Pd2GeO6 (space group #12) by r2SCAN+rVV10 → gap slope with pressure -13.5 meV/GPa, computed gap slope with log volume 0.69 eV, computed least direct gap slope with log volume 0.61 eV, hydrostatic bulk modulus 50.9 GPa
In2GaAs3 (space group #119) by r2SCAN+rVV10 → gap slope with pressure 90.8 meV/GPa, computed gap slope with log volume -5.83 eV, computed least direct gap slope with log volume -5.83 eV, hydrostatic bulk modulus 64.1 GPa
YAuSe2 (space group P-421m) by r2SCAN → gap slope with pressure 3.4 meV/GPa, computed gap slope with log volume -0.21 eV, computed least direct gap slope with log volume 0.33 eV, hydrostatic bulk modulus 61.9 GPa